Computed values

At the r2SCAN level, La4PdO7 [C2/m] (remark: doubtful: it includes the strain energy of another functional's geometry) shows a ΔE$_f$ of -3.26 eV per atom.
At the r2SCAN level, cubic BaInNb$_2$O$_6$ [Fm$\bar{3}$m] (wavelength: 633, thickness: 10) shows an a* (+ red, − green) of -17, a b* (yellowness/blueness) of 3, a C* of 17, a solar-weighted absorptance of a planar surface of 65 %, a T$_{vis}$ (daylight, 10 nm thick film) of 83 % and an energy width of the hyperbolic regime of 0.00 eV.
According to r2SCAN, cubic Ti$_2$CrCo [Fm$\bar{3}$m] has a magnetization M of 0.60 μB per atom.
At the r2SCAN level, orthorhombic SrCu$_2$O$_3$ [Cmmm] shows an electron effective mass along b of 1.4 m_0, a conduction-band effective mass along a of 1.9 m_0 and an electron effective mass along c of 22 m_0.
At the r2SCAN level, tetragonal MgInAlS$_4$ [I$\bar{4}$] (remark: signs depend on the cell's orientation) shows a clamped-ion electro-optic coefficient r$_{41}$ of -1.72 pm/V, a clamped-ion electro-optic coefficient r$_{63}$ of -1.77 pm/V, a clamped-ion electro-optic coefficient r$_{51}$ of -0.53 pm/V and a clamped-ion electro-optic coefficient r$_{13}$ of -0.54 pm/V.
According to r2SCAN+U+rVV10 shifted to the HSE06 gap, tetragonal LiFeBr$_4$ [I$\bar{4}$] has a threshold energy for direct absorption of 1 per micrometer of 3.09 eV, a theoretical E$_{onset}$ − E$_g$ of 0.11 eV, a threshold energy for direct absorption of 10 per micrometer of 3.18 eV, an absorption coefficient at 589 nm from direct transitions of 0.00 per μm and a limiting efficiency of a 0.5-micrometre-thick solar cell based on the direct absorption spectrum of 3.5 %.
According to r2SCAN, SrPO3F [P21/c] has an average volume of strontium atoms by Bader partitioning of 16.5 Å³, an average volume of phosphorus atoms by Bader partitioning of 2.8 Å³, an average volume of oxygen atoms by Bader partitioning of 16.2 Å³ and an average volume of fluorine atoms by Bader partitioning of 13.7 Å³.
At the r2SCAN level, Nb6MnGa2 [P-62m] shows an imaginary dielectric function ε$_2$ (interband only) at 3 eV of 20 and an imaginary dielectric function ε$_2$ (interband only) at 5 eV of 12.
According to DD-RSH-CAM, interstitial H in Zr2N2Se [P63/mmc] (remark: further charges may be stable) has a (+1/−1) defect level above the top of the valence band of 1.19 eV and a (+1/−1) defect level below the bottom of the conduction band of 0.02 eV.
At the r2SCAN level, monoclinic LiPdF$_4$ [P2$_1$/c] shows a separation of the two highest valence bands in the VBM spin channel of 0.00 eV.
At the r2SCAN+rVV10 level, monoclinic KTlHgCl$_4$ [P2$_1$/m] shows a Bader partial charge averaged over K sites of 0.87 e, a Bader partial charge averaged over Tl sites of 0.78 e, a Bader partial charge averaged over Hg sites of 0.82 e and a Bader partial charge averaged over Cl sites of -0.62 e.
According to r2SCAN, orthorhombic Mg$_8$In$_2$Ga [Immm] has an indium 5s occupation number per atom of 1.6, a mean energy of the filled indium 5s states measured from the Fermi level of -6.01 eV, an indium 5p occupation number per atom of 3.9, a mean energy of the filled indium 5p states measured from the Fermi level of -2.59 eV, a gallium 4s occupation number per atom of 1.6 and a mean energy of the filled gallium 4s states measured from the Fermi level of -6.63 eV.
According to r2SCAN, tetragonal Sc$_5$Mg$_2$Cu$_2$Ag [P4/mbm] has an unscreened plasma energy of the conduction electrons of 3.06 eV, a smallest eigenvalue of the unscreened plasma frequency tensor of 2.36 eV, a ħω of the lowest plasmon of 12.00 eV, a plasmonic figure of merit −ε′/ε″ at 633 nm of 0.29, a percentage of solar radiation absorbed by an opaque slab of 41 % and a luminous transmittance of a 10 nm thick film of 34 %.
At the HSE06 level, rhombohedral BaMn(CO$_3$)$_2$ [R$\bar{3}$] shows a largest sphere-integrated Mn moment magnitude of 4.29 Bohr magnetons.
According to r2SCAN, monoclinic Ba$_3$TaO$_6$ [C2/m] has a barium 5p occupation number per atom of 5.9, a mean energy of the filled barium 5p states measured from the Fermi level of -10.60 eV, a tantalum 5d occupation number per atom of 2.4, a mean energy of the filled tantalum 5d states measured from the Fermi level of -2.96 eV, an oxygen 2p occupation number per atom of 5.1 and a mean energy of the filled oxygen 2p states measured from the Fermi level of -1.57 eV.
At the r2SCAN level, trigonal W$_3$MoMn$_8$ [P3m1] shows a theoretical electronic band gap E$_g$ with SOC included of 0.00 eV.
According to PET-MAD-S 1.6 (machine-learned potential), Pd5In [R32] has a C$_{44}$ of 30.27 GPa, a Poisson's ratio (Hill) of 0.379, a longitudinal sound velocity v$_l$ (polycrystalline) of 4.228 km s⁻¹, a transverse acoustic velocity v$_T$ in polycrystalline form of 1.864 km s⁻¹ and a Debye characteristic temperature from elastic data of 250.4 K.
At the r2SCAN level, half-Heusler DyPtSb shows a magnetization M of 1.64 μB per atom.
According to HSE06 + spin-orbit coupling, the In$_{0.1875}$Al$_{0.0625}$Ga$_{0.75}$As/In$_{0.375}$Ga$_{0.625}$As interface on GaAs(001) has a conduction-band edge of In$_{0.375}$Ga$_{0.625}$As above that of In$_{0.1875}$Al$_{0.0625}$Ga$_{0.75}$As of -0.194 eV, a valence-band edge of In$_{0.1875}$Al$_{0.0625}$Ga$_{0.75}$As above that of In$_{0.375}$Ga$_{0.625}$As of -0.105 eV, a theoretical energy gap of In$_{0.1875}$Al$_{0.0625}$Ga$_{0.75}$As of 1.12 eV and a theoretical energy gap of In$_{0.375}$Ga$_{0.625}$As of 0.823 eV.
According to BEEF-vdW, tetragonal Ca$_2$SeH$_2$ [I4/mmm] has a ΔE$_f$ of -1.13 eV per atom.
At the r2SCAN with HSE06 band edges level, N on O's site in Ag2Ta4O11 [R-3c] (site 36f at 0.03 0.28 0.53) shows a full width at half maximum of the emission band at room temperature for electron capture at charge 0 of 0.60 eV.
At the r2SCAN + spin-orbit coupling level, tetragonal AgBO$_2$ [I$\bar{4}$2d] shows an intrinsic electron or hole concentration at 900 K of 9.3e+15 cm^-3.
At the HSE06 level, monoclinic Sr$_5$Mn$_4$O$_{10}$(CO$_3$) [Pm] shows a largest sphere-integrated Mn moment magnitude of 3.24 Bohr magnetons.
At the r2SCAN level, the random-alloy phase of Ga$_{0.938}$Fe$_{0.062}$As [F$\bar{4}$3m] shows a mixing enthalpy ΔH$_{mix}$ of 5.6 meV atom⁻¹, a mixing enthalpy interaction parameter of 0.192 eV per shared site, a net spin moment m$_s$ of 0.00 μB per atom, a D$_{calc}$ of 5.26 g/cc and an excess volume over the linear Vegard interpolation between end members of 0.3 %.